DFT results

* a-B24.9Si10.3Y7.7O32.6N24.6: r2SCAN+rVV10 (remark: a learned potential made the glass) harmonic heat capacity (100 K) 0.231 J/(g K), harmonic heat capacity (150 K) 0.361 J/(g K), harmonic heat capacity (200 K) 0.475 J/(g K), harmonic heat capacity (250 K) 0.574 J/(g K), harmonic heat capacity (300 K) 0.659 J/(g K), harmonic heat capacity (400 K) 0.793 J/(g K)
* amorphous Ge8S83Se9: r2SCAN+rVV10 (remark: a learned potential made the glass) harmonic heat capacity (500 K) 0.601 J/(g K), harmonic heat capacity (600 K) 0.610 J/(g K)